Simulation summary

Calculations on orthorhombic DyCo2In in Pmma, no. 51 with DFT (r2SCAN) yield a V/N of 18.0 Å^3/atom.
Calculations on monoclinic Ca2LaMoO6 in P21/c, no. 14 with r²SCAN+U shifted to the HSE06 gap yield a calculated absorption threshold measured from the band-gap energy of 0.58 eV, an energy at which direct absorption first reaches 10 per micrometre of 2.07 eV, a coefficient of direct absorption for 589 nm light of 8.8 per μm and a limiting efficiency of a 0.5-micrometre-thick solar cell based on the direct absorption spectrum of 8.5 %.
With r²SCAN+U, we obtain for monoclinic CdCoP4O12 in C2/c, no. 15 a net magnetic moment μ of 0.00 μB per atom.
Calculations on Sr2NCl in R-3m with DFT (r2SCAN) yield a calculated minimum direct band gap of 2.21 eV.
Calculations on a cubic TaN(100)/hexagonal NbN(10-10) stack with r²SCAN+rVV10 yield a separation work of 2.59 J m-2, a shortest interatomic distance across the interface of 1.91 Å and a contact potential difference Φ(TaN) − Φ(NbN) of -2.53 eV.
With PET-OMAD-S (machine-learned potential), we obtain for chalcopyrite ZnGeSb2 in I-42d, no. 122 a Voigt–Reuss–Hill shear modulus of 24.76 GPa, a polycrystalline Young's modulus (Hill) of 63.65 GPa, a C11 of 70.69 GPa, a C12 of 38.66 GPa, a C13 of 38.56 GPa and a C33 of 71.47 GPa.
Calculations on monoclinic Tl5At2Cl3 in C2/m, no. 12 with r²SCAN+rVV10 yield a formation energy per atom of -0.92 eV per atom.
Calculations on Hf4AuN2S in P-6m2 with HISS yield a calculated electronic band gap of 0.00 eV.
With DFT (r2SCAN), we obtain for orthorhombic In2Ga4Sn in Cmmm, no. 65 a bare Drude plasma energy of 8.74 eV, a lowest unscreened intraband plasma energy over electric-field directions of 7.50 eV, a lowest plasmon energy of 12.59 eV, a Q_LSP (−ε′/ε″) at 633 nm of 2.3, a solar absorptance of an opaque sample of 10 % and a light transmittance τv of a 10 nm layer of 10 %.
With r²SCAN+rVV10, we obtain for an orthorhombic Y3Ge5(010)/C49 ZrSi2(001) stack a separation work of 1.87 J m-2, a shortest interatomic distance across the interface of 2.43 Å and a contact potential difference Φ(Y3Ge5) − Φ(ZrSi2) of -0.858 eV.
Calculations on tetragonal Ba3Yb2O5Te in P4/mmm, no. 123 with DFT (r2SCAN) yield a m*_DOS (electrons) of 11 m_e, a Nc at room temperature of 8.9e+20 per cm³, an energy of the next same-spin conduction band above the lowest conduction band of 2.99 eV, a hole effective mass of 1.1 m_e, a hole DOS effective mass of 2.6 m_e and an effective DOS Nv (T = 300 K) of 1e+20 per cm³.
With hybrid DFT (HSE06), we obtain for the (310) surface of cubic CdIn2S4 (outermost layer a half layer of InS2, subsurface S, from the bulk band edges) an E_vac − E_CBM of 4.78 eV.
Calculations on hexagonal YCo2Ga3 in P6/mmm, no. 191 with DFT (r2SCAN) yield a bare Drude plasma energy of 1.88 eV, a lowest unscreened intraband plasma energy over electric-field directions of 1.78 eV, a lowest plasmon energy of 14.92 eV, a Q_LSP (−ε′/ε″) at 633 nm of 0.15, a solar absorptance of an opaque sample of 46 % and a light transmittance τv of a 10 nm layer of 35 %.
With DFT (r2SCAN), we obtain for tetragonal Ni7InP2 in I4/mmm, no. 139 a real part of the dielectric constant at a wavelength of 633 nm of -6.2 and an Im(ε) at 633 nm of 18.
Calculations on the As interstitial (As_i) in monoclinic Al7BN8 in Cm, no. 8 with r²SCAN with HSE06 band edges yield a FWHM at room temperature of the luminescence from hole capture by a centre of charge 0 of 0.69 eV.
Calculations on hexagonal ScRh3B4 in P63/m, no. 176 with DFT (r2SCAN) yield a real part of the dielectric constant at a wavelength of 633 nm of 7.5 and an Im(ε) at 633 nm of 30.
With DFT (r2SCAN), we obtain for rhombohedral Sc4PdGaAl2 in R-3m, no. 166 an interband ε2 at 0.5 eV of 38, an interband ε2 at 0.75 eV of 31, an interband ε2 at 1 eV of 27, an interband ε2 at 1.25 eV of 22, an interband ε2 at 1.5 eV of 21 and an interband ε2 at 2 eV of 18.
With DFT (r2SCAN), we obtain for hexagonal Na2LaCeSn2 in P-6m2, no. 187 a formation energy per atom of -0.61 eV per atom.
With DFT (r2SCAN), we obtain for Ta4Pt5Ge5 in I-4 a density ρ of 12.68 g/cm^3, a formation energy ΔEcp relative to the most competing phases of 0 meV/atom and a cohesion energy of 6.22 eV per atom.
With r²SCAN+rVV10, we obtain for tetragonal BaPtAgSb2 in P4/nmm, no. 129 a K0 of 78 GPa.
Calculations on the (401) surface of monoclinic Sr3AlGe2 in C2/m, no. 12 with DFT (r2SCAN) yield a workfunction of 2.87 eV.
With LAK, we obtain for SnGe4Se3Te2 in I4mm (remark: doubtful: it includes the strain energy of another functional's geometry) a formation energy per atom of -0.02 eV per atom.
Calculations on Pb substituting for Sn (Pb_Sn) in rhombohedral ZrSnO3 in R-3, no. 148 with the study of a defect in HSE06 (with r²SCAN+rVV10's lattice and size correction) yield a defect acceptor ionization energy EA − EV calculated with HSE06 of 2.49 eV and a min(ET − EV, EC − ET) for the deepest defect level in HSE06 of 0.49 eV.
Calculations on orthorhombic Rb2InSnBr5 in Cmc21, no. 36 with r²SCAN+rVV10 yield a Rb 4p PDOS per atom integrated over occupied states of 6.0, a Rb 4p-band center vs. VBM (occupied states) of -11.11 eV, an In 5s PDOS per atom integrated over occupied states of 1.9, an In 5s-band center vs. VBM (occupied states) of -3.16 eV, an In 5p PDOS per atom integrated over occupied states of 1.0 and a Sn 5s PDOS per atom integrated over occupied states of 2.0.